DFT results

| compound | space group | method | result |
|---|---|---|---|
| cubic ordered PbHf0.5Ti0.5O3 | No. 225 | DFT-LDA | unit cell volume 506.9 Å³; number of atoms in the cell 40 |
| orthorhombic Ta2HfC3 | No. 71 | PET-OMAD-S (machine-learned potential) | cell volume 135.6 Å³; number of atoms in the cell 12 |